Calculated properties

Compound	Symmetry	Theory	Result
Ba₂AgZn₄Al₃	P4̄m2	DFT-r2SCAN	electrons per atom (filled shells, Al 3p) 3.2; band centre from the Fermi level (filled shells, Al 3p) -1.99 eV
Pd₂ZrSn	P6₃/mmc	DFT-r2SCAN	electrons per atom (filled shells, Sn 5p) 2.9; band centre from the Fermi level (filled shells, Sn 5p) -3.35 eV
VMoCrMn	F-43m	DFT-r2SCAN	electrons per atom (filled shells, Mn 3d) 5.8; band centre from the Fermi level (filled shells, Mn 3d) -2.58 eV
Ca₂MnIr₃Si₄	P4̄m2	DFT-r2SCAN	electrons per atom (filled shells, Mn 3d) 5.7; band centre from the Fermi level (filled shells, Mn 3d) -2.85 eV; electrons per atom (filled shells, Ir 5d) 8.2; band centre from the Fermi level (filled shells, Ir 5d) -3.44 eV; electrons per atom (filled shells, Si 3p) 3.0; band centre from the Fermi level (filled shells, Si 3p) -3.96 eV
Hf6CrTe2	P-62m	DFT-r2SCAN	electrons per atom (filled shells, Hf 5d) 3.2; band centre from the Fermi level (filled shells, Hf 5d) -2.15 eV; electrons per atom (filled shells, Cr 3d) 5.1; band centre from the Fermi level (filled shells, Cr 3d) -2.00 eV; electrons per atom (filled shells, Te 5s) 1.5; band centre from the Fermi level (filled shells, Te 5s) -13.57 eV
Ta₄CoNi	P4/mcc	DFT-r2SCAN	electrons per atom (filled shells, Ta 5d) 4.0; band centre from the Fermi level (filled shells, Ta 5d) -2.26 eV; electrons per atom (filled shells, Co 3d) 7.8; band centre from the Fermi level (filled shells, Co 3d) -2.26 eV; electrons per atom (filled shells, Ni 3d) 8.7; band centre from the Fermi level (filled shells, Ni 3d) -2.83 eV
Ba₈AgN₂	C2/m	r²SCAN+rVV10	electrons per atom (filled shells, Ba 5p) 6.0; band centre from the Fermi level (filled shells, Ba 5p) -14.24 eV; electrons per atom (filled shells, Ag 4d) 9.9; band centre from the Fermi level (filled shells, Ag 4d) -5.22 eV; electrons per atom (filled shells, N 2p) 4.7; band centre from the Fermi level (filled shells, N 2p) -2.09 eV
Y₄MnZn	P1̄	DFT-r2SCAN	electrons per atom (filled shells, Y 4d) 2.2; band centre from the Fermi level (filled shells, Y 4d) -1.19 eV; electrons per atom (filled shells, Mn 3d) 5.5; band centre from the Fermi level (filled shells, Mn 3d) -3.09 eV; electrons per atom (filled shells, Zn 3d) 9.9; band centre from the Fermi level (filled shells, Zn 3d) -7.11 eV
CsK₂InAs₂	Ibam	r²SCAN+rVV10	electrons per atom (filled shells, In 5p) 1.8; electrons per atom (filled shells, As 4s) 1.7; band centre from the valence band top (filled shells, As 4s) -9.41 eV; electrons per atom (filled shells, As 4p) 4.3; band centre from the valence band top (filled shells, As 4p) -1.09 eV
Eu₂Mo₄O₁₅	P1̄	DFT-r2SCAN	electrons per atom (filled shells, Eu 5d) 1.1; band centre from the valence band top (filled shells, Eu 5d) -3.01 eV; electrons per atom (filled shells, Eu 4f) 6.1; band centre from the valence band top (filled shells, Eu 4f) -0.92 eV; electrons per atom (filled shells, Mo 4d) 3.4; band centre from the valence band top (filled shells, Mo 4d) -3.83 eV
CsYbP₂O₇	P2₁/c	DFT-r2SCAN	electrons per atom (filled shells, P 3p) 1.1; band centre from the valence band top (filled shells, P 3p) -5.37 eV; electrons per atom (filled shells, O 2p) 5.0; band centre from the valence band top (filled shells, O 2p) -2.96 eV
MgNiRh₄Al₂	P4/mmm	DFT-r2SCAN	electrons per atom (filled shells, Ni 3d) 8.6; band centre from the Fermi level (filled shells, Ni 3d) -2.52 eV; electrons per atom (filled shells, Rh 4d) 8.5; band centre from the Fermi level (filled shells, Rh 4d) -2.69 eV; electrons per atom (filled shells, Al 3p) 2.2; band centre from the Fermi level (filled shells, Al 3p) -3.71 eV
Cs₃Na₃PbBr₈	R3̄m	r²SCAN+rVV10	electrons per atom (filled shells, Cs 5p) 6.0; band centre from the valence band top (filled shells, Cs 5p) -7.26 eV; electrons per atom (filled shells, Pb 6s) 2.0; band centre from the valence band top (filled shells, Pb 6s) -6.22 eV; electrons per atom (filled shells, Pb 6p) 1.4; electrons per atom (filled shells, Br 4p) 5.7
Mg₃CuAg₄	I4/mmm	DFT-r2SCAN	electrons per atom (filled shells, Cu 3d) 9.8; band centre from the Fermi level (filled shells, Cu 3d) -2.51 eV; electrons per atom (filled shells, Ag 4d) 9.9; band centre from the Fermi level (filled shells, Ag 4d) -5.34 eV
Ba3SrPtBi2	Immm	r²SCAN+rVV10	electrons per atom (filled shells, Bi 6p) 4.8; band centre from the valence band top (filled shells, Bi 6p) -0.75 eV
BaCa₂WN₄	Pbca	DFT-r2SCAN	electrons per atom (filled shells, Ba 5p) 6.0; band centre from the valence band top (filled shells, Ba 5p) -11.68 eV; electrons per atom (filled shells, W 5d) 3.8; band centre from the valence band top (filled shells, W 5d) -3.05 eV; electrons per atom (filled shells, N 2p) 4.5; band centre from the valence band top (filled shells, N 2p) -1.63 eV